Formula	Space group	Theory	Lightness in the CIE L*a*b* color space	CIELAB red-green coordinate a*	b* (CIELAB color)	Metric chroma C*_ab
YSc2Pt	Cmcm	r²SCAN	74	2	4	5
Co2Zn	I4/mmm	r²SCAN	85	-2	10	10
HfNb2Ir	F-43m	r²SCAN	82	0.00	-2	2
TiNbCu	P4/nmm	r²SCAN	81	4	2	4